Simulation summary

| Formula | Symmetry | Method | Result |
|---|---|---|---|
| Sc₂VC₂ | C2/c, #15 | MACE-MPA-0 (machine-learned potential) | unit cell volume 270.8 Å³; number of formula units Z 4; volume per atom 13.54 Å³ |
| Ti₃Co₅ | Cmmm, #65 | PBEsol | unit cell volume (16 atoms) 188.8 Å³ |
| Ti₂Pt | I4/mmm, #139 | BEEF-vdW | unit cell volume 96.99 Å³; number of formula units Z 2 |
| InAl₃P₂SbAs | Amm2, #38 | PET-MAD-S 1.6 (machine-learned potential) | unit cell volume 390.6 Å³; number of formula units Z 2; volume per atom 24.42 Å³ |
| LaNiAlGe2 | I4mm | r2SCAN | unit cell volume (Z = 2) 187.5 Å³ |
| TlBiSe2 | P4/mmm | r2SCAN+rVV10 | unit cell volume (4 atoms) 111.0 Å³ |
| Hg2STe | P-4m2 | r2SCAN+rVV10 | unit cell volume (4 atoms) 120.8 Å³ |
| AuInI₄ | C2/c, #15 | r2SCAN+rVV10 | unit cell volume (Z = 4) 977.5 Å³ |
| Sr₃Ag₂Mg₂P₄ | P-3m1, #164 | PBEsol | unit cell volume 249.3 Å³; number of formula units Z 1 |
| Cs3HF2 | I4/mmm | r2SCAN+rVV10 | unit cell volume 328.1 Å³; number of formula units Z 2 |
| CsCu2P | I41/amd | PET-MAD-S 1.6 (machine-learned potential) | unit cell volume (Z = 4) 474.2 Å³; volume per atom 29.64 Å³ |
| Sr2BiTaO6 | Pmm2 | WC | unit cell volume 165.8 Å³; number of atoms in the cell 10; volume per atom 16.58 Å³ |